Computed values

1. Ca2Ir4PtB4 (Fmmm): r2SCAN meta-GGA E_hull 9 meV per atom, cohesive energy 6.47 eV atom⁻¹, electronic DOS g(E_F) 0.08 per eV per atom, bare Sommerfeld coefficient 2.2 mJ/(mol K²), density 11.76 g cm⁻³, formation energy E_f calculated with spin–orbit coupling (SOC) -0.714 eV atom⁻¹
2. Zr2Mo3Ir (P63/mmc): r2SCAN meta-GGA E_hull 26 meV per atom, cohesive energy 6.26 eV atom⁻¹, electronic DOS g(E_F) 0.84 per eV per atom, bare Sommerfeld coefficient 11.88 mJ/(mol K²), density 10.34 g cm⁻³, formation energy E_f calculated with spin–orbit coupling (SOC) -0.372 eV atom⁻¹
3. Ca2Ag3GaGe4 (P-4m2): r2SCAN meta-GGA E_hull 82 meV per atom, cohesive energy 3.39 eV atom⁻¹, electronic DOS g(E_F) 0.25 per eV per atom, bare Sommerfeld coefficient 5.8 mJ/(mol K²), density 6.22 g cm⁻³
4. Ag₈Te₂S (C2/m, #12): r2SCAN meta-GGA E_hull 98 meV per atom, cohesive energy 2.76 eV atom⁻¹, electronic DOS g(E_F) 0.29 per eV per atom, bare Sommerfeld coefficient 7.4 mJ/(mol K²), density 8.13 g cm⁻³, formation energy E_f calculated with spin–orbit coupling (SOC) 0.012 eV atom⁻¹
5. La₂MgRh₃Sn₄ (P4̄m2, #115): r2SCAN meta-GGA E_hull 63 meV per atom, cohesive energy 4.63 eV atom⁻¹, electronic DOS g(E_F) 0.63 per eV per atom, bare Sommerfeld coefficient 14.8 mJ/(mol K²), density 7.92 g cm⁻³, formation energy E_f calculated with spin–orbit coupling (SOC) -0.737 eV atom⁻¹
6. V₃Ru₂Rh (P4/mmm, #123): r2SCAN meta-GGA E_hull 64 meV per atom, cohesive energy 5.64 eV atom⁻¹, electronic DOS g(E_F) 1.08 per eV per atom, bare Sommerfeld coefficient 15.18 mJ/(mol K²), density 9.31 g cm⁻³
7. Ca₂IrC₂ (P3̄m1, #164): r2SCAN meta-GGA E_hull 0.0 meV per atom, cohesive energy 5.67 eV atom⁻¹, electronic DOS g(E_F) 0.43 per eV per atom, bare Sommerfeld coefficient 5.10 mJ/(mol K²), density 5.34 g cm⁻³, formation energy E_f calculated with spin–orbit coupling (SOC) -0.356 eV atom⁻¹
8. Ca₆CuN (C2/m, #12): r2SCAN+rVV10 E_hull 81 meV per atom, cohesive energy 3.07 eV atom⁻¹, electronic DOS g(E_F) 0.64 per eV per atom, bare Sommerfeld coefficient 12.16 mJ/(mol K²), density 2.17 g cm⁻³
9. Cr₂HfS₄ (C2/m, #12): r2SCAN meta-GGA E_hull 63 meV per atom, cohesive energy 4.81 eV atom⁻¹, electronic DOS g(E_F) 0.40 per eV per atom, bare Sommerfeld coefficient 6.65 mJ/(mol K²), density 5.29 g cm⁻³, formation energy E_f calculated with spin–orbit coupling (SOC) -1.219 eV atom⁻¹
10. FeGaAl (Pmmm, #47): r2SCAN meta-GGA E_hull 12 meV per atom, cohesive energy 3.87 eV atom⁻¹, electronic DOS g(E_F) 0.09 per eV per atom, bare Sommerfeld coefficient 0.60 mJ/(mol K²), density 5.46 g cm⁻³
11. RbPTeSe₃ (C2/m, #12): r2SCAN+rVV10 E_hull 20 meV per atom, cohesive energy 3.02 eV atom⁻¹, electronic DOS g(E_F) 0.30 per eV per atom, bare Sommerfeld coefficient 4.26 mJ/(mol K²), density 4.57 g cm⁻³, formation energy E_f calculated with spin–orbit coupling (SOC) -0.520 eV atom⁻¹
12. CaMg₃Zn₄ (Pmma, #51): r2SCAN meta-GGA E_hull 89 meV per atom, cohesive energy 1.74 eV atom⁻¹, electronic DOS g(E_F) 0.41 per eV per atom, bare Sommerfeld coefficient 7.84 mJ/(mol K²), density 3.99 g cm⁻³